Computed values

We ran r2SCAN on Y3MgC (space group Pm-3m) and found that its Y local moment is 0.07 μB, its Mg local moment is 0.22 μB and its C local moment is -0.05 μB.